Simulation summary

In the lab, CdTe (F-43m) shows a refractive index of 2.67 (at 2000 nm). r²SCAN gives CdTe a NLO coefficient d_powder of 58.8 pm/V, a maximum second-order NLO coefficient d for co-polarized fundamental and SH waves of 80.3 pm/V, a refr. index of 2.736 and a Miller δ of 0.215 pm/V.

r²SCAN predicts that MgTa2B6 (#191) has a V_zz at the Mg nucleus of 0.28 ×10²¹ V/m², a Mg-site field-gradient asymmetry parameter of 0.00, an unsigned quadrupole coupling constant (QCC) of Mg of 1.34 MHz, a highest Mg NQR frequency of 0.401 MHz, a V_zz at the Ta nucleus of 11.4 ×10²¹ V/m² and a Ta-site field-gradient asymmetry parameter of 0.00.